DFT results

We ran HSE06 on a random solid solution of CdSe0.257S0.743 (space group F-43m) and found that its bandgap calculated with spin–orbit coupling (SOC) is 1.89 eV, its calculated band gap bowing parameter is 0.22 eV and its SOC-corrected bandgap bowing parameter is 0.27 eV.

When CuGaCrO4 (space group P4122) is calculated with r2SCAN+U, the in-plane electron effective mass m*ab is 5.9 m0 and the me* along c is 8.0 m0.

When MgRh4Ir3 (space group C2/m) is calculated with r2SCAN, the resistivity × MFP, worst axis is 10.1 ×10⁻¹⁶ Ω m².

When Al2O3 (01-12) [R-3c] on a SnSe (100) [Pnma] substrate, coincidence cell 2 is calculated with r2SCAN+rVV10, the separation work is 0.479 J/m2, the minimum interfacial distance is 2.65 angstrom and the interface dipole barrier is -0.129 eV.

We ran r2SCAN+rVV10 on Cs3Tl3CuBr8 (space group C2/m) and found that its ΔE to next VB (same spin) is 0.01 eV.

We ran PBEsol on Nb4Si4BiSb3 (space group I4mm) and found that its calculated energy band gap is 0.00 eV.

We ran PBEsol on YSeCl (space group F-43m) and found that its enthalpy of formation is -1.98 eV per atom.

When LiZnPS4 (space group I-4) is calculated with r2SCAN, the calculated smallest direct gap is 3.50 eV.

We ran r2SCAN on BSiAsN4 (space group R3) and found that its cell volume per atom is 12.9 A^3/atom.

We ran HSE06 on HoI2Cl (space group C2/m) (remark: 4f levels left out) and found that its calculated energy band gap is 3.83 eV.

When Al2CS (space group P-4m2) is calculated with r2SCAN, the elastic constant C11 is 263 GPa, the elastic constant C12 is 21.7 GPa, the elastic constant C13 is 82.8 GPa, the elastic constant C33 is 201 GPa, the elastic constant C44 is 91.5 GPa and the elastic constant C66 is 38.9 GPa.

When TiCoNiSn (space group F-43m) is calculated with r2SCAN (remark: metallic, and in good metals electrons carry most of the heat), the B/G is 2.32, the longitudinal sound velocity is 5.51 km s⁻¹, the speed of sound (transverse waves) is 2.89 km s⁻¹, the Debye velocity is 3.23 km s⁻¹, the θD is 398 K and the theoretical minimum κL is 1.1 W/(m·K).

We ran r2SCAN on Fe2NiPd (space group Cmmm) (remark: without LO-TO splitting) and found that its top zone-centre optical mode is 298 1/cm.

When hole transport in YAlSi (space group Cmcm) is calculated with r2SCAN + spin-orbit coupling (remark: The undoped crystal's own electrons and holes change the coefficient by 10 μV/K or more up to 10²¹ per cm³ at 300 K, up to 10²¹ at 600 K and up to 10²¹ at 900 K, and the second set's often at heavier doping and lower temperature too. Those values hang on the overlap, and on giving electrons and holes the same relaxation time. r2SCAN can close a real gap), the Seebeck coefficient (1e+18 cm⁻³ doping, 900 K) is 9 μV K⁻¹, the Seebeck coefficient (1e+19 cm⁻³ doping, 900 K) is 9 μV K⁻¹, the Seebeck coefficient (1e+20 cm⁻³ doping, 900 K) is 9 μV K⁻¹ and the Seebeck coefficient (1e+21 cm⁻³ doping, 900 K) is 7 μV K⁻¹.

When Ti4Nb3Sn (space group P4/mmm) is calculated with r2SCAN, the interband contribution to ε2 at 0.5 eV is 91, the interband contribution to ε2 at 0.75 eV is 82, the interband contribution to ε2 at 1 eV is 54, the interband contribution to ε2 at 1.25 eV is 40, the interband contribution to ε2 at 1.5 eV is 35 and the interband contribution to ε2 at 2 eV is 20.

We ran r2SCAN+U on a random solid solution of LaV0.75Sc0.25O3 (space group P21/c) and found that its mean magnitude of ms(V) inside atomic spheres is 1.49 μB.

We ran HSE06+D3 on Kr (space group P63/mmc) (external pressure of 3 GPa) and found that its frequency of the lowest Γ-point optical mode (negative values denote imaginary frequencies) is 40.29 1/cm.

When Rb2PmHoS4 (space group P2/m) is calculated with r2SCAN+rVV10, the hole effective mass along [100] is 0.63 m0, the hole effective mass along b is 0.64 m0 and the hole effective mass perpendicular to the ab plane is 4.0 m0.

When Zr6Cu5Zn (space group Immm) is calculated with r2SCAN, the DOS at the Fermi level is 0.53 per eV per atom.

When Al4Ge2O8(OH)F3 (space group Pc) (gap: HSE06, wavelength: 589, thickness: 500) is calculated with r2SCAN with independent particles and HSE06's gap, the variation of the optical absorption onset with polarisation is 0.45 eV, the α(589 nm) is 0.00 per μm, the maximum theoretical power conversion efficiency (PCE) of a solar absorber layer 500 nm thick is 0.0 %, the independent-particle electronic dielectric constant is 2.70 and the Abbe number is 76.8.

We ran r2SCAN+rVV10 on LaPd2Bi2 (space group P21/m) and found that its mean Bader atomic volume of lanthanum is 24.7 Å^3, its mean Bader atomic volume of palladium is 21.9 Å^3 and its mean Bader atomic volume of bismuth is 27.0 Å^3.

When BaGe4O9 (space group P321) (at 600 kelvin) is calculated with r2SCAN, the κ-weighted median phonon group velocity for transport along the least conductive direction is 1.9 km s⁻¹ and the median heat-carrier lifetime in the least thermally conductive direction is 5.0 ps.

When Cs3Cd(NO3)I4 (space group Pnma) is calculated with r2SCAN+rVV10, the enthalpy of formation is -1.27 eV per atom.

When the SrAgAl2Si(010) surface (space group Imm2) (10.9 Å thick layer) is calculated with vdW-DF-C09, the density of states within about 0.2 eV of the Fermi energy is 0.369 states/eV per atom.